{"compound": "Ti5Ta5Mo2", "space_group": "C2/m, no. 12", "method": "r²SCAN", "elastic constant (C46) [GPa]": 3.9}